Compound	Space group	Functional	Remark	Result
SiSb₂Te₄	R3̄m, no. 166	rev-vdW-DF2	-	unit-cell volume (hexagonal axes) 637.5 Å³; number of formula units Z 3
MnPbTeO₆	P312, no. 149	DFT (PBEsol)	not the ground state	cell volume V 121.2 Å³; number of formula units Z 1; volume per atom 13.46 Å³